DFT results

- SnHfTe₃S (Pm, monoclinic): PBE+D3(BJ) unit cell volume 175.1 Å³, number of formula units Z 1
- Cd$_{2}$OSe (Fdd2, No. 43): r2SCAN meta-GGA unit cell volume 689.9 Å³, number of formula units Z 8, volume per atom 21.56 Å³
- Heusler TaRu2Al (Fm-3m): PET-OMat-S (machine-learned potential) unit-cell volume 236.5 Å³, number of atoms in the cell 16
- ceria (CeO$_{2}$): SevenNet-l3i5 (machine-learned potential) cell volume V 163.2 Å³, number of atoms in the cell 12, volume per atom 13.60 Å³
- HgGeS (Cmc2$_{1}$, No. 36): r²SCAN+rVV10 volume of the unit cell 585.4 Å³, number of atoms in the cell 24, volume per atom 24.39 Å³
- CuGeO$_{3}$ (P2$_{1}$/c, No. 14): r2SCAN meta-GGA cell volume V (20 atoms) 204.2 Å³, volume per atom 10.21 Å³
- Ge$_{4}$S$_{2}$SeTe (R3m, No. 160): PET-OMat-S (machine-learned potential) cell volume V (hexagonal axes, 24 atoms) 566.6 Å³
- Ti$_{5}$SiSb$_{3}$ (P6$_{3}$/mcm, No. 193): r2SCAN meta-GGA conventional cell volume (18 atoms) 317.7 Å³
- Au$_{3}$P$_{2}$ (P$\bar{4}$m2, No. 115): r2SCAN meta-GGA cell volume V (5 atoms) 91.01 Å³
- Li$_{2}$MgCdN$_{2}$ (R3m, No. 160): r2SCAN meta-GGA unit-cell volume (hexagonal axes) 204.1 Å³, number of formula units Z 3, volume per atom 11.34 Å³
- Ag (Fm-3m): DFT (PBEsol) unit cell volume (4 atoms) 66.48 Å³, volume per atom 16.62 Å³
- Ag$_{3}$AuAl$_{4}$ (P4/mmm, No. 123): DFT (PBEsol) unit cell volume 129.7 Å³, number of atoms in the cell 8, volume per atom 16.21 Å³